DFT results

Ti3Cu2O [P4132] by r²SCAN => unit cell volume (Z = 4) 301.4 Å³
Y₆PdAl [I4/mmm, #139] by r²SCAN => unit cell volume 453.8 Å³, number of formula units Z 2
Sc₃Pd₂Zn [P4/mmm, #123] by r²SCAN => cell volume (Z = 1) 108.2 Å³, volume per atom 18.04 Å³
NaCl-type yttrium arsenide by BLYP => unit cell volume 207.1 Å³, number of formula units Z 4, volume per atom 25.89 Å³
AlRu₇ [Fm-3m, #225] by GGA-PBEsol => volume of the conventional unit cell (Z = 4) 429.7 Å³, volume per atom 13.43 Å³
VFe₃ [Pm-3m, #221] by DFT-LDA => unit cell volume (Z = 1) 41.42 Å³
SnSi₃ [P-4m2, #115] by PET-MAD-S 1.6 (machine-learned potential) => volume of the conventional unit cell (4 atoms) 93.94 Å³, volume per atom 23.48 Å³
CeZnPO [R-3m, #166] by GGA-PBEsol => volume of the unit cell (hexagonal axes, 24 atoms) 407.4 Å³
PbZn₃SSe₃ [Pmm2, #25] by PET-OMAD-S (machine-learned potential) => unit cell volume 197.1 Å³, number of formula units Z 1
Ba6AlGaO10 [I-42m] by MACE-MPA-0 (machine-learned potential) => conventional cell volume 644.9 Å³, number of atoms in the cell 36, volume per atom 17.91 Å³
CdPbSe₂ [P-4m2, #115] by GGA-PBE => unit-cell volume 139.7 Å³, number of formula units Z 1
trinickel phosphide (Ni₃P) [P6₃22, #182] by GGA-PBEsol => cell volume V (8 atoms) 95.19 Å³
Li₂ScInO₄ [P2/m, #10] by r²SCAN => unit cell volume 84.16 Å³, number of formula units Z 1
TaMoTe₂S₂ [P-3m1, #164] by optB86b-vdW => unit cell volume (Z = 2) 265.2 Å³, volume per atom 22.10 Å³
calcium bromide (CaBr₂) [R-3m, #166] by rev-vdW-DF2 => unit cell volume (hexagonal axes) 290.6 Å³, number of atoms in the cell 9
Co5Au2Al6 [P4/mmm] by r²SCAN => unit cell volume (Z = 2) 326.0 Å³
PbZn₃Te₄ [P3m1, #156] by SevenNet-l3i5+D3(BJ) (machine-learned potential) => unit-cell volume (Z = 1) 254.9 Å³
K2H2Te [C2/c] by PBEsol+D3(BJ) => unit-cell volume (20 atoms) 489.5 Å³
B4N3P [Amm2] by r²SCAN => volume of the unit cell 117.6 Å³, number of atoms in the cell 16
elpasolite-type Cs₂AgInF₆ by PET-MAD-S 1.6 (machine-learned potential) => unit cell volume (Z = 4) 744.6 Å³
Li₂Y₄W₇O₂₂ [P3, #143] by r²SCAN => volume of the conventional unit cell 428.1 Å³, number of atoms in the cell 35
NbSb2 [C2/m] by r²SCAN => unit cell volume (Z = 4) 274.6 Å³
Sc₂YLuO₆ [P3m1, #156] by SevenNet-l3i5 (machine-learned potential) => conventional cell volume 123.3 Å³, number of atoms in the cell 10, volume per atom 12.33 Å³
Pb4C3Ge [P-43m] by DFT-LDA => unit cell volume 166.4 Å³, number of formula units Z 1
YAg₃Te₃ [R-3, #148] by r2SCAN+rVV10 => unit-cell volume (hexagonal axes) 1142 Å³, number of formula units Z 6, volume per atom 27.19 Å³
Nb₄AlGa [Cmmm, #65] by PET-OMat-S (machine-learned potential) => volume of the unit cell 210.5 Å³, number of formula units Z 2
Zr2Ti2Nb2Ni9 [P1] by MACE-MPA-0 (machine-learned potential) => unit cell volume 208.6 Å³, number of atoms in the cell 15
OsSi [Pm-3m] by GGA-PBEsol => unit cell volume 25.36 Å³, number of atoms in the cell 2
TiMoN₂ [P4/mmm, #123] by GGA-PBEsol => volume of the conventional unit cell (4 atoms) 38.39 Å³
TaZr₃C₂Ge₂ [Cmm2, #35] by r²SCAN => unit cell volume 324.4 Å³, number of formula units Z 2, volume per atom 20.27 Å³
zinc-blende ZnSe [F-43m, #216] by rSCAN => unit-cell volume (Z = 4) 181.8 Å³, volume per atom 22.73 Å³
PtNi₂Zn [I-4m2, #119] by rMS-RPBEl => cell volume V (8 atoms) 99.21 Å³, volume per atom 12.40 Å³